Al$_{4}$GeSb$_{2}$Te (I$\bar{4}$2m, no. 121); derived from AMSET without the carriers' screening of phonons (r2SCAN's bands fitted to HSE06's, with spin-orbit coupling), and from the phonons' Boltzmann equation (r2SCAN+rVV10); maximum p-type thermoelectric figure of merit at 300 K (calculated κ$_{L}$): 0.0162